r²SCAN predicts that CaPb₃F₈ (No. 139) has a net magnetic moment of 0.00 μB per formula unit.